According to DFT-r2SCAN, monoclinic Co₂CuGe₃ (space group C2/m) has an E_f of 0.03 eV/atom.
At the DFT-PBEsol level, Al2BiPTe4 (space group P2/m) (remark: without LO-TO splitting) shows a highest-frequency Γ mode without LO–TO splitting of 252 1/cm.
At the DFT-r2SCAN level, monoclinic CsLuP₂O₇ (space group P2₁/c) shows a G of 29.9 GPa, a Young's modulus of 73.4 GPa, a Poisson coefficient of 0.23, a density ρ of 4.45 g cm⁻³, a bulk modulus (K) of 43.9 GPa and a universal anisotropy of 0.82.
At the DFT-r2SCAN level, orthorhombic osmium tetraphosphide (space group C222₁) shows a mean atomic volume of 15.6 Å³ per atom.
At the DFT-PBEsol level, chalcopyrite ZnGeP2 (space group I-42d) (temperature: 300) shows a c-axis lattice thermal conductivity at room temperature (BTE, PBEsol) of 40.74 W/m·K. As measured, it has a thermal conductivity of 36 W/(m K) (chalcopyrite, single crystal, along c).
According to DFT-r2SCAN, monoclinic praseodymium pentaphosphide (space group P2₁/m) (at a temperature of 600 K) has a median speed of the phonons responsible for heat conduction along the hardest heat-flow direction of 1.6 km/s and a τ_median of heat carriers along the axis of smallest κ of 8.1 ps.
At the DFT-PBEsol level, trigonal GaAl₃As₂Sb₂ (space group P3m1) ([0001], [11-20] shear strain component = +3.38%) shows a softest optical mode frequency at q = 0 (negative if unstable) of 39.91 1/cm.
At the DFT-HSE06 level, substitutional bromine on the selenium site in tetragonal La₁₀Se₁₉ (space group P4₂/n) (2a (0.25, 0.25, 0.25)) shows a (+/0) defect level above the top of the valence band of 1.04 eV and a (+/0) defect level below the bottom of the conduction band of 0.01 eV.